compound & space group & functional & remark & adsorption energy of N less that of O by RPBE [eV] \\
\hline
cubic RhSbSc & F$\bar{4}$3m, #216 & RPBE & +1.34 eV and +0.96 eV on other faces & 0.905 \\